First-principles data

SnTl2Te (space group I-42d) / revTPSS / conventional cell volume (16 atoms): 631.0 Å³
SnSi4C2Ge3 (space group Cm) / DFT (PBEsol) / conventional cell volume: 344.2 Å³ / number of formula units Z: 2 / volume per atom: 17.21 Å³
Ru5Cr (space group Cm) / DFT (r2SCAN) / conventional cell volume: 160.7 Å³ / number of atoms in the cell: 12
Cu / PBE+rVV10L / conventional cell volume (4 atoms): 47.25 Å³ / volume per atom: 11.81 Å³
GaZn2Ba6 (space group I4/mmm) / r2SCAN+rVV10 / conventional cell volume: 766.1 Å³ / number of atoms in the cell: 18
BiCa4Te2I (space group I4/mmm) / hybrid DFT (HSE06) / conventional cell volume: 539.0 Å³ / number of formula units Z: 2
Al12Mg16S (space group R3m) / DFT (r2SCAN) / conventional cell volume (hexagonal axes, 87 atoms): 1717 Å³
Pt / HSE06+D3 / conventional cell volume (4 atoms): 58.52 Å³
In4GaPAs4 (space group Imm2) / hybrid DFT (HSE06) / conventional cell volume (20 atoms): 534.9 Å³
HfCo2Ge2 (space group I4/mmm) / mBEEF / conventional cell volume (Z = 2): 137.7 Å³ / volume per atom: 13.77 Å³
IrF3 (space group R-3c) / DFT (PBE) / conventional cell volume (hexagonal axes): 308.4 Å³ / number of atoms in the cell: 24
PbBa2PoO6 (space group C2/m) / hybrid DFT (HSE06) / conventional cell volume: 323.6 Å³ / number of formula units Z: 2
ramsdellite TiO2 / DFT (r2SCAN) / conventional cell volume (12 atoms): 136.0 Å³
Al2Sc3YN6 (space group P-3m1) / PET-OMAD-S (machine-learned potential) / conventional cell volume: 128.4 Å³ / number of formula units Z: 1 / volume per atom: 10.70 Å³
Pd7NiB4 (space group Cm) / MACE-MPA-0 (machine-learned potential) / conventional cell volume (Z = 2): 305.6 Å³ / volume per atom: 12.73 Å³
PdCo5 (space group P4/mmm) / SevenNet-l3i5 (machine-learned potential) / conventional cell volume: 71.19 Å³ / number of formula units Z: 1 / volume per atom: 11.87 Å³
BaCo2As2O8 (space group R-3) / MACE-MPA-0 (machine-learned potential) / conventional cell volume (hexagonal axes, Z = 3): 549.9 Å³
Al2AgS3I (space group Cm) / DFT (r2SCAN) / conventional cell volume: 344.8 Å³ / number of formula units Z: 2 / volume per atom: 24.63 Å³
HgCu2GeS3Se (space group Cm) / DFT (PBEsol) / conventional cell volume (Z = 2): 324.6 Å³
TaSi5Ge6 (space group Pmm2) / DFT (PBEsol) / conventional cell volume: 263.0 Å³ / number of formula units Z: 1
TiLaSbO6 (space group P312) / DFT (r2SCAN) / conventional cell volume: 122.7 Å³ / number of formula units Z: 1 / volume per atom: 13.63 Å³
GaCu2BO4 (space group I-4) / HSEsol / conventional cell volume (Z = 2): 152.5 Å³
PtSrGe3 (space group I4mm) / DFT (LDA) / conventional cell volume: 197.4 Å³ / number of atoms in the cell: 10 / volume per atom: 19.74 Å³
chalcopyrite SnMgSb2 / hybrid DFT (HSE06) / conventional cell volume: 554.2 Å³ / number of formula units Z: 4
CuLi3F7 (space group Cm) / DFT (r2SCAN) / conventional cell volume: 239.1 Å³ / number of formula units Z: 2 / volume per atom: 10.87 Å³
AlGaYAs3 (space group C222_1) / DFT (LDA) / conventional cell volume (Z = 4): 607.1 Å³ / volume per atom: 25.30 Å³
SrMgPtSi2 (space group F222) / hybrid DFT (HSE06) / conventional cell volume (20 atoms): 385.0 Å³ / volume per atom: 19.25 Å³
TaZr2HfN (space group P4/mmm) / DFT (r2SCAN) / conventional cell volume (5 atoms): 89.65 Å³
Ti8P9 (space group P6_3/mmc) / DFT (r2SCAN) / conventional cell volume: 538.6 Å³ / number of atoms in the cell: 34
Al3TaTi2 (space group Cmmm) / DFT (PBEsol) / conventional cell volume: 190.9 Å³ / number of atoms in the cell: 12
AuAgTi (space group I4mm) / PET-OMat-S (machine-learned potential) / conventional cell volume: 103.0 Å³ / number of formula units Z: 2 / volume per atom: 17.17 Å³
Ga2CuIr4Mn (space group P4/mmm) / PET-OMat-S (machine-learned potential) / conventional cell volume (8 atoms): 110.3 Å³ / volume per atom: 13.79 Å³